Calculated properties

CrNiRu [P2_1/m] by r2SCAN → Cr 3d orbital occupancy per atom 5.0, barycentre of the filled part of the Cr 3d band referenced to the Fermi energy -2.24 eV, Ni 3d orbital occupancy per atom 8.8, barycentre of the filled part of the Ni 3d band referenced to the Fermi energy -2.14 eV, Ru 4d orbital occupancy per atom 7.3, barycentre of the filled part of the Ru 4d band referenced to the Fermi energy -3.07 eV